| Compound | Space group | Case | Theory | Result |
|---|---|---|---|---|
| hexagonal gadolinium scandate (GdScO$_3$) | P6$_3$/mmc | (10$\bar{1}$0) face, terminated by ScO$_2$ over Gd$_2$O$_2$ | r2SCAN | surface energy 1.15 J/m2 |
| monoclinic SnZnSbAs | Cc | electrons | HSE06 + SOC | highest power factor over relaxation time (with a coefficient of at least 100 microvolt per K, 300 K) 0.75 ×10¹⁰ W/(m K² s); highest power factor over relaxation time (with a coefficient of at least 100 microvolt per K, 600 K) 29 ×10¹⁰ W/(m K² s) |
| tetragonal CrAlBiO$_6$ | P4$_2$nm | - | r2SCAN | rms displacement along one axis at 298 K (Bi) 0.057 Å; rms displacement along one axis at 298 K (Al) 0.062 Å; rms displacement along one axis at 298 K (Cr) 0.056 Å; rms displacement along one axis at 298 K (O) 0.072 Å |
| orthorhombic Cs$_2$P$_2$Se$_6$ | Immm | T = 300 K | r2SCAN+rVV10 | cubic forces at classical thermal displacements percent of harmonic 21; four phonon percent of heat carrying phonons scattering 18; tunnelling percent of conductivity 14 |
| Ag3Ta4S8 | P63mc | - | r2SCAN | bulk modulus 91 GPa |
| schafarzikite-type MnSb$_2$O$_4$ | - | - | r2SCAN+U | mean on site force constant (Mn) 146 N/m; mean on site force constant (Sb) 325 N/m; mean on site force constant (O) 185 N/m |
| Li5VO4F | Cc | - | r2SCAN+U | electrons per atom (filled shells, V 3d) 3.1; band centre from the valence band top (filled shells, V 3d) -4.16 eV; electrons per atom (filled shells, O 2p) 5.2; band centre from the valence band top (filled shells, O 2p) -4.19 eV; electrons per atom (filled shells, F 2p) 5.8; band centre from the valence band top (filled shells, F 2p) -6.50 eV |
| monoclinic VFeSe$_2$ | P2$_1$/c | - | r2SCAN+rVV10 | hole mass (along c) 0.86 m_e; hole mass (along b) 1.4 m_e |